Compound, Space group, Method, Remark, Result
FeSb3C8N8H20F24, P1, r2SCAN+rVV10, the magnetic order is undecided, net magnetic moment 3.00 μB/formula unit
SrCaHgIn7, P4mm, DFT-r2SCAN, -, magnetic moment 0.00 μB/formula unit